Simulation summary

Crystal; Space group; Theory; Remark; Result
AcPt4Hg; F-43m; revTPSS; -; "unit cell volume (Z = 4) 457.0 Å³; volume per atom 19.04 Å³"
InB3PSb3; Pmm2; OFR2; -; cell volume V (Z = 1) 163.4 Å³
Ni4GeSi3; Pmm2, No. 25; MACE-MPA-0 (machine-learned potential); doubtful: it relaxed to a cell whose proportions differ from the given one's by over 8%; "conventional cell volume 95.68 Å³; number of atoms in the cell 8; volume per atom 11.96 Å³"
ScNiLa2O6; C2/m, No. 12; r2SCAN+U; -; volume of the unit cell (Z = 2) 247.0 Å³
GaInAu2Hf2; P-4m2, No. 115; DFT-r2SCAN; -; "unit cell volume 126.8 Å³; number of formula units Z 1"
VNb3Se6; P6_322, No. 182; PET-OMat-S (machine-learned potential); -; "volume of the conventional unit cell 408.8 Å³; number of atoms in the cell 20"
Cd2SeTe; Pmn2_1, No. 31; DFT-r2SCAN; -; "conventional cell volume 255.7 Å³; number of atoms in the cell 8"
V2Mg4O9; P-3c1, No. 165; DFT-r2SCAN; -; "cell volume (30 atoms) 297.3 Å³; volume per atom 9.910 Å³"
w-BN; P63mc; PET-MAD-S 1.6 (machine-learned potential); -; "conventional cell volume 23.56 Å³; number of formula units Z 2"
Cd4SeS3; R-3m, No. 166; DFT-r2SCAN; -; "conventional cell volume (hexagonal axes) 502.3 Å³; number of atoms in the cell 24; volume per atom 20.93 Å³"
AlZnSr6; Fmmm, No. 69; DFT-PBEsol; -; cell volume (32 atoms) 1282 Å³
NbTaLi2O4; P-6m2, No. 187; DFT-r2SCAN; -; "volume of the conventional unit cell 76.00 Å³; number of formula units Z 1; volume per atom 9.500 Å³"